{"compound": "Nb10Si6C", "space_group": "No. 162", "method": "r2SCAN", "perceptual lightness L*": 78, "a* value": 3, "b*": 4, "CIELAB chroma C*": 5}
{"compound": "TiCrGeC", "space_group": "P-3m1", "method": "r2SCAN", "perceptual lightness L*": 76, "a* value": 0.00, "b*": -2, "CIELAB chroma C*": 2}
{"compound": "Ti2IrPd5", "space_group": "Pbam", "method": "r2SCAN", "perceptual lightness L*": 84, "a* value": 0.00, "b*": 2, "CIELAB chroma C*": 2}
{"compound": "chalcopyrite CdSnSb2", "method": "r2SCAN+rVV10", "perceptual lightness L*": 68, "a* value": 1, "b*": -5, "CIELAB chroma C*": 5}
{"compound": "La2Rh5GaB2 (lanthanum rhodium gallium boride)", "space_group": "No. 127", "method": "r2SCAN", "perceptual lightness L*": 73, "a* value": 0.00, "b*": 2, "CIELAB chroma C*": 2}
{"compound": "Zn-Al compound ZnAl", "space_group": "No. 8", "method": "r2SCAN", "perceptual lightness L*": 91, "a* value": -2, "b*": -5, "CIELAB chroma C*": 6}
{"compound": "Ta2Pd9Ag", "space_group": "P4/mmm", "method": "r2SCAN", "perceptual lightness L*": 83, "a* value": -1, "b*": 2, "CIELAB chroma C*": 2}
{"compound": "Co2NiZnC (cobalt nickel zinc carbide)", "space_group": "No. 123", "method": "r2SCAN", "perceptual lightness L*": 78, "a* value": -1, "b*": 12, "CIELAB chroma C*": 12}